Simulation summary

[r2SCAN+rVV10] P-3m1 PtSe2(0001) on Pm-3m NbRh3(100): separation work = 2.15 J/m², shortest interfacial contact distance = 2.35 Å, contact potential difference Φ(film) − Φ(substrate) = 0.08 eV